First-principles data

When Y2In3Si (Pmm2) is calculated with r²SCAN, the E_hull is 197 meV atom⁻¹, the atomization energy per atom is 3.81 eV atom⁻¹, the DOS at EF is 0.39 per eV per atom, the band-structure Sommerfeld coefficient γ_band is 5.52 mJ/(mol K²) and the calculated density is 6.30 g/cm3. When Ti4Cu2N (Fd-3m) is calculated with r²SCAN, the E_hull is 0.0 meV atom⁻¹, the atomization energy per atom is 5.20 eV atom⁻¹, the DOS at EF is 0.55 per eV per atom, the band-structure Sommerfeld coefficient γ_band is 9.03 mJ/(mol K²) and the calculated density is 5.96 g/cm3.